DFT results

According to r2SCAN, Pd7Pt4Cu (P-3m1) has a volume of the conventional unit cell of 177.5 Å³ and a number of formula units Z of 1.

At the r2SCAN level, Cs2PtI4Cl2 (C2/m) shows a volume of the conventional unit cell (Z = 2) of 717.7 Å³.

According to PET-MAD-S 1.6 (machine-learned potential), Al2S3 (C2/m) has a volume of the conventional unit cell of 359.5 Å³, a number of atoms in the cell of 20 and a volume per atom of 17.98 Å³.

At the SevenNet-l3i5 (machine-learned potential) level, LaPtCdCu (F-43m) shows a volume of the conventional unit cell (Z = 4) of 338.0 Å³.

At the r2SCAN+rVV10 level, LiCrVSe3 (R-3) shows a volume of the conventional unit cell (hexagonal axes, 36 atoms) of 644.8 Å³.

At the r2SCAN+rVV10 level, La2AgN2I2 (I4/mmm) shows a volume of the conventional unit cell (14 atoms) of 346.1 Å³.

According to r2SCAN+rVV10, B3ON2H (Cm) has a volume of the conventional unit cell (14 atoms) of 133.0 Å³ and a volume per atom of 9.500 Å³.

At the HSE12s level, FeNi4Cu2 (C2/m) (remark: doubtful: it relaxed to a cell whose proportions differ from the given one's by over 8%) shows a volume of the conventional unit cell of 176.0 Å³ and a number of formula units Z of 2.

At the r2SCAN level, cubic Laves phase LaPt2 shows a volume of the conventional unit cell of 478.4 Å³, a number of atoms in the cell of 24 and a volume per atom of 19.93 Å³.

According to PBEsol, LaYFe2CGe2 (Cm) has a volume of the conventional unit cell (14 atoms) of 232.9 Å³.

At the PBEsol level, Ba3S2Se (P-3m1) shows a volume of the conventional unit cell (Z = 1) of 196.9 Å³ and a volume per atom of 32.81 Å³.

According to r2SCAN, Nb6GaGe (Pm-3) has a volume of the conventional unit cell of 136.8 Å³ and a number of atoms in the cell of 8.

According to r2SCAN, Ca4SnBi4 (Pc) has a volume of the conventional unit cell of 606.1 Å³ and a number of formula units Z of 2.

At the r2SCAN level, TiWC2 (P63/mmc) shows a volume of the conventional unit cell (Z = 2) of 80.88 Å³ and a volume per atom of 10.11 Å³.

At the PBEsol level, Rb2NaP (P63/mmc) shows a volume of the conventional unit cell (8 atoms) of 263.7 Å³.

According to HSE06+D3(BJ), Ge2BiSbSe6 (R3) has a volume of the conventional unit cell (hexagonal axes) of 769.3 Å³, a number of formula units Z of 3 and a volume per atom of 25.64 Å³.

At the r2SCAN level, Rh2HfSn (Fm-3m) shows a volume of the conventional unit cell of 268.8 Å³ and a number of atoms in the cell of 16.

According to HSE06, Cd2TeSe (Pna21) has a volume of the conventional unit cell of 512.6 Å³ and a number of formula units Z of 4.

At the r2SCAN level, Au2PdGa (Fmmm) shows a volume of the conventional unit cell of 521.6 Å³ and a number of atoms in the cell of 32.

At the HSE06 level, TiTaNb (I4mm) shows a volume of the conventional unit cell of 106.3 Å³, a number of atoms in the cell of 6 and a volume per atom of 17.72 Å³.

According to r2SCAN, hexagonal FeSe (P63/mmc) has a volume of the conventional unit cell (4 atoms) of 70.72 Å³ and a volume per atom of 17.68 Å³.

According to HSE06, Ni2CuTi5 (Imm2) has a volume of the conventional unit cell (16 atoms) of 229.1 Å³.

According to r2SCAN+rVV10, Ba2ZnTeO6 (C2/m) has a volume of the conventional unit cell (Z = 4) of 557.6 Å³.

According to r2SCAN+D4, YAlCO (P63mc) has a volume of the conventional unit cell of 106.3 Å³ and a number of atoms in the cell of 8.

According to PBEsol, ThReB4 (Cmmm) has a volume of the conventional unit cell of 262.0 Å³ and a number of atoms in the cell of 24.

At the LAK level, B1 CdS shows a volume of the conventional unit cell of 171.5 Å³ and a number of formula units Z of 4.

At the rigid-ion Morse (force field) level, MgZr2O5 (Cmcm) shows a volume of the conventional unit cell (32 atoms) of 442.0 Å³.

At the PET-MAD-S 1.6 (machine-learned potential) level, Mg4Rh4PbSi3 (I4mm) shows a volume of the conventional unit cell of 417.3 Å³ and a number of formula units Z of 2.

According to PBE, HfTiZr2S8 (C2/m) has a volume of the conventional unit cell of 546.5 Å³ and a number of formula units Z of 2.

According to r2SCAN, Pd2AgH2 (I4/mmm) has a volume of the conventional unit cell of 104.6 Å³, a number of formula units Z of 2 and a volume per atom of 10.46 Å³.

At the r2SCAN level, La2Ni3RuGa4 (P-4m2) shows a volume of the conventional unit cell of 176.5 Å³ and a number of formula units Z of 1.

According to rVV10, C10H15N3S8 (P1) has a volume of the conventional unit cell (Z = 1) of 457.0 Å³ and a volume per atom of 12.70 Å³.